Computed values

Task: estimate the r²SCAN shifted to the HSE06 gap+SOC result for RbTlCaBr<sub>4</sub> [I4mm, #107].
Answer: onset of direct absorption at 1 per μm 4.58 eV, computed onset above band gap 0.02 eV, onset of direct absorption at 10 per μm 4.63 eV, direct absorption at 589 nm 0.00 per μm and efficiency of an ideal solar cell 0.5 μm thick by direct absorption 0.0 %

Q: What does r²SCAN+U shifted to the HSE06 gap give for CdNiRhF6 [P-31c]?
A: The onset of direct absorption at 1 per μm is 2.92 eV, the computed onset above band gap is 0.19 eV, the onset of direct absorption at 10 per μm is 4.64 eV, the direct absorption at 589 nm is 0.00 per μm and the efficiency of an ideal solar cell 0.5 μm thick by direct absorption is 3.5 %.

Q: What does r²SCAN+rVV10 shifted to the HSE06 gap give for Na<sub>2</sub>LiSrBr<sub>5</sub> [Cmc2<sub>1</sub>, #36]?
A: The onset of direct absorption at 1 per μm is 5.18 eV, the computed onset above band gap is 0.11 eV, the onset of direct absorption at 10 per μm is 6.23 eV, the direct absorption at 589 nm is 0.00 per μm and the efficiency of an ideal solar cell 0.5 μm thick by direct absorption is 0.0 %.

Task: estimate the r²SCAN shifted to the HSE06 gap result for Pb2(PO4)I [P21/c].
Answer: onset of direct absorption at 1 per μm 4.01 eV, computed onset above band gap 0.24 eV, onset of direct absorption at 10 per μm 4.35 eV, direct absorption at 589 nm 0.00 per μm and efficiency of an ideal solar cell 0.5 μm thick by direct absorption 0.0 %

Task: estimate the r²SCAN+U shifted to the HSE06 gap result for CsK2Mn(PO4)2 [C2/m].
Answer: onset of direct absorption at 1 per μm 3.51 eV, computed onset above band gap 0.04 eV, onset of direct absorption at 10 per μm 3.59 eV, direct absorption at 589 nm 0.00 per μm and efficiency of an ideal solar cell 0.5 μm thick by direct absorption 1.2 %

Q: What does r²SCAN+rVV10 shifted to the HSE06 gap give for TlNbH<sub>2</sub>Cl<sub>8</sub> [P-1, #2]?
A: The onset of direct absorption at 1 per μm is 3.16 eV, the computed onset above band gap is 0.12 eV, the onset of direct absorption at 10 per μm is 3.21 eV, the direct absorption at 589 nm is 0.00 per μm and the efficiency of an ideal solar cell 0.5 μm thick by direct absorption is 2.9 %.

Task: estimate the r²SCAN+U shifted to the HSE06 gap result for RbCeCoO<sub>4</sub> [P2<sub>1</sub>/m, #11].
Answer: onset of direct absorption at 1 per μm 3.18 eV, computed onset above band gap 0.02 eV, onset of direct absorption at 10 per μm 3.39 eV, direct absorption at 589 nm 0.00 per μm and efficiency of an ideal solar cell 0.5 μm thick by direct absorption 2.9 %

Task: estimate the r²SCAN shifted to the HSE06 gap result for YAsO<sub>3</sub> [R3m, #160].
Answer: onset of direct absorption at 1 per μm 5.72 eV, computed onset above band gap 0.17 eV, onset of direct absorption at 10 per μm 5.77 eV, direct absorption at 589 nm 0.00 per μm and efficiency of an ideal solar cell 0.5 μm thick by direct absorption 0.0 %

Task: estimate the r²SCAN shifted to the HSE06 gap result for Ce<sub>4</sub>Y<sub>2</sub>O<sub>11</sub> [P-4m2, #115].
Answer: onset of direct absorption at 1 per μm 3.62 eV, computed onset above band gap 0.13 eV, onset of direct absorption at 10 per μm 3.78 eV, direct absorption at 589 nm 0.00 per μm and efficiency of an ideal solar cell 0.5 μm thick by direct absorption 0.8 %

Task: estimate the r²SCAN+rVV10 shifted to the HSE06 gap result for C<sub>10</sub>H<sub>10</sub>Cl<sub>6</sub>CoN<sub>2</sub> [P-1, #2].
Answer: onset of direct absorption at 1 per μm 3.49 eV, computed onset above band gap 0.06 eV, onset of direct absorption at 10 per μm 5.39 eV, direct absorption at 589 nm 0.00 per μm and efficiency of an ideal solar cell 0.5 μm thick by direct absorption 0.8 %

Q: What does r²SCAN+rVV10 shifted to the HSE06 gap give for Cs<sub>5</sub>NbO<sub>4</sub>F<sub>2</sub> [Amm2, #38]?
A: The onset of direct absorption at 1 per μm is 5.81 eV, the computed onset above band gap is 0.61 eV, the onset of direct absorption at 10 per μm is 6.72 eV, the direct absorption at 589 nm is 0.00 per μm and the efficiency of an ideal solar cell 0.5 μm thick by direct absorption is 0.0 %.

Task: estimate the r²SCAN+rVV10 shifted to the HSE06 gap result for RbNa2PuI6 [R3].
Answer: onset of direct absorption at 1 per μm 3.74 eV, computed onset above band gap 0.86 eV, onset of direct absorption at 10 per μm 5.26 eV, direct absorption at 589 nm 0.00 per μm and efficiency of an ideal solar cell 0.5 μm thick by direct absorption 1.2 %